Calculated properties

[r²SCAN] MgZn2S3 in Imm2, No. 44 (remark: signs depend on the cell's orientation): piezoelectric charge coefficient d15 = -5.4 pC/N, piezoelectric charge coefficient d24 = 4.9 pC/N, piezoelectric charge coefficient d31 = -1.8 pC/N, piezoelectric charge coefficient d32 = 2.4 pC/N, piezoelectric charge coefficient d33 = -0.6 pC/N
[r²SCAN] SrHfGe2O7 in C2 (remark: signs depend on the cell's orientation): piezoelectric charge coefficient d34 = -11.3 pC/N, piezoelectric charge coefficient d36 = 3.2 pC/N
[r²SCAN] Y4Al4O11 in P1, No. 1 (remark: signs depend on the cell's orientation): piezoelectric charge coefficient d31 = -0.2 pC/N, piezoelectric charge coefficient d32 = -0.4 pC/N, piezoelectric charge coefficient d33 = 0.2 pC/N, piezoelectric charge coefficient d34 = -0.2 pC/N, piezoelectric charge coefficient d35 = 0.1 pC/N, piezoelectric charge coefficient d36 = -0.7 pC/N
[r2SCAN+rVV10 and r2SCAN] InSbSe in Pm, No. 6 (remark: signs depend on the cell's orientation): piezoelectric charge coefficient d31 = -1.8 pC/N, piezoelectric charge coefficient d32 = 0.3 pC/N, piezoelectric charge coefficient d33 = -8.9 pC/N, piezoelectric charge coefficient d35 = -4.8 pC/N
[r2SCAN+U and HSE06] V3W(PO4)6 in P1 (remark: signs depend on the cell's orientation): piezoelectric charge coefficient d21 = -0.8 pC/N, piezoelectric charge coefficient d22 = -0.1 pC/N, piezoelectric charge coefficient d23 = 2.0 pC/N, piezoelectric charge coefficient d24 = -5.8 pC/N, piezoelectric charge coefficient d25 = 5.9 pC/N, piezoelectric charge coefficient d26 = -0.7 pC/N
[r²SCAN] ordered CuGaSe1.5S0.5 in C2, No. 5 (remark: signs depend on the cell's orientation): piezoelectric charge coefficient d14 = -0.7 pC/N, piezoelectric charge coefficient d16 = 0.1 pC/N, piezoelectric charge coefficient d21 = 0.2 pC/N, piezoelectric charge coefficient d22 = 0.1 pC/N, piezoelectric charge coefficient d23 = 0.5 pC/N, piezoelectric charge coefficient d25 = -0.7 pC/N
[r2SCAN+rVV10 and r2SCAN] HgCd2Te2Se in Cmc21 (remark: signs depend on the cell's orientation): piezoelectric charge coefficient d15 = -8.7 pC/N, piezoelectric charge coefficient d24 = -6.8 pC/N, piezoelectric charge coefficient d31 = -5.0 pC/N, piezoelectric charge coefficient d32 = -2.6 pC/N, piezoelectric charge coefficient d33 = 5.6 pC/N
[r2SCAN+rVV10 and r2SCAN] MgTe in R3m, No. 160 (remark: signs depend on the cell's orientation): piezoelectric charge coefficient d15 = -8.7 pC/N, piezoelectric charge coefficient d22 = 1.1 pC/N, piezoelectric charge coefficient d31 = -3.2 pC/N, piezoelectric charge coefficient d33 = 6.4 pC/N
[r²SCAN] ordered ZnSiSb0.5As1.5 in C2, No. 5 (remark: signs depend on the cell's orientation): piezoelectric charge coefficient d14 = 2.3 pC/N, piezoelectric charge coefficient d16 = -1.7 pC/N, piezoelectric charge coefficient d21 = -0.3 pC/N, piezoelectric charge coefficient d22 = -0.2 pC/N, piezoelectric charge coefficient d23 = 0.5 pC/N, piezoelectric charge coefficient d25 = 1.1 pC/N
[r²SCAN] 6H-ZnSe (remark: signs depend on the cell's orientation): piezoelectric charge coefficient d15 = -0.6 pC/N, piezoelectric charge coefficient d31 = -0.2 pC/N, piezoelectric charge coefficient d33 = 0.2 pC/N